First-principles data

When F5O7V4 [P1] is calculated with r2SCAN+U, the number of 3d electrons per vanadium atom in filled states is 2.8, the DOS-weighted average of E − E_VBM over occupied V 3d states is -4.60 eV, the number of 2p electrons per oxygen atom in filled states is 4.6, the DOS-weighted average of E − E_VBM over occupied O 2p states is -3.67 eV, the number of 2p electrons per fluorine atom in filled states is 5.6 and the DOS-weighted average of E − E_VBM over occupied F 2p states is -4.67 eV.